Simulation summary

| formula | space group | theory | remark | result |
|---|---|---|---|---|
| Nb3Fe3Ni3In2Ga | Imm2, orthorhombic | DFT (r2SCAN) | another spin order may be lower | total spin moment per formula unit 5.97 μB |
| Bi2Pd5Te6Br2 | P-3m1, trigonal | r2SCAN+rVV10 | - | total spin moment 0.00 μB per formula unit |
| CsCrSe2 | R3m, rhombohedral | mBEEF | another spin order may be lower | total spin moment per formula unit 3.0 μB |
| Cs11Ni9O20 | P1, triclinic | DFT (r2SCAN) | the magnetic order is undecided | net moment 4.0 μB/formula unit |
| Pd2Tl | P63/mmc, hexagonal | DFT (r2SCAN) | - | magnetic moment 0.00 μB per formula unit |
| NbW3C4 | P63/mmc, hexagonal | DFT (r2SCAN) | - | net magnetic moment 0.00 μB per formula unit |
| Fe4Al4Ge | P4/m, tetragonal | DFT (r2SCAN) | - | net moment per formula unit 0.00 μB |
| CrAlO2Cl2 | Pmm2, orthorhombic | r2SCAN+rVV10 | other calculations of this phase find no net moment | net magnetic moment per f.u. 3.0 Bohr magnetons |
| La3Pt4Ge4 | Imm2, orthorhombic | DFT (r2SCAN) | - | magnetic moment 0.00 μB/formula unit |
| Cu5Sn4Sb2 | P-3m1, trigonal | r2SCAN+rVV10 | - | net magnetic moment per f.u. 0.00 Bohr magnetons |
| Cr2Se3S | Cm, monoclinic | rVV10 | doubtful | total magnetic moment 0.00 μB per formula unit |
| CaAlO(BO3) | C2/c, monoclinic | DFT (r2SCAN) | - | total spin moment 0.00 μB/formula unit |
| CuMnO2 | C2/m, monoclinic | DFT (r2SCAN) | - | total spin moment 0.00 μB per formula unit |
| Tl3CeBr6 | P21/c, monoclinic | r2SCAN+U | - | net magnetic moment 1.0 μB/formula unit |
| Ba(PF6)2 | P-421m | HSE06+D3 | - | magnetic moment 0.00 μB/formula unit |
| LiSrBi2I | P4/nmm | rev-vdW-DF2 | - | magnetic moment 0.00 μB/formula unit |
| MoTeSe | P-3m1, trigonal | rev-vdW-DF2 | - | net moment 0.00 μB/formula unit |
| rock-salt lanthanum monoantimonide | - | r2SCAN+rVV10 | - | total magnetic moment 0.00 μB per formula unit |
| MnNiSb | R-3m | DFT (r2SCAN) | - | net moment 4.2 μB/formula unit |
| Sr4Ni3O9 | P321, trigonal | r2SCAN+U | the magnetic order is undecided | magnetic moment 0.67 μB/formula unit |
| NbCoBe4 | P6/mmm, hexagonal | DFT (r2SCAN) | - | total spin moment 0.93 μB/formula unit |
| In3Bi | Pm-3m, cubic | r2SCAN+rVV10 | - | magnetic moment 0.00 μB per formula unit |
| In2GeSe | I-42d, tetragonal | r2SCAN+rVV10 | - | net magnetic moment 0.00 μB per formula unit |
| Hf2Nb2C3 | R-3m, rhombohedral | DFT (r2SCAN) | - | net magnetic moment 0.00 μB/formula unit |
| monoclinic Cr5Te8 | C2/m, monoclinic | DFT (r2SCAN) | - | net moment 14.50 μB/formula unit |
| Ag2PuO4 | P2/m, monoclinic | DFT (r2SCAN) | - | net magnetic moment 2.00 μB per formula unit |
| Sm2Pt2Pb | P4/mbm, tetragonal | DFT-PBE | 4f moments left out | total magnetic moment 0.00 μB/formula unit |
| SnHPO3 | P-1 | DFT (r2SCAN) | - | total spin moment 0.00 μB/formula unit |
| Cs3Br2 | R-3m, rhombohedral | vdW-DF3-opt2 | - | magnetic moment 0.00 μB per formula unit |
| TiBAsO6 | Fdd2, orthorhombic | hybrid DFT (HSE06) | - | magnetic moment per formula unit 0.00 μB |
| ScAlC | Cmcm, orthorhombic | r2SCAN+rVV10 | - | net moment per formula unit 0.00 μB |
| Hf4Fe | I4/m, tetragonal | hybrid DFT (HSE06) | - | total spin moment 0.08 μB/formula unit |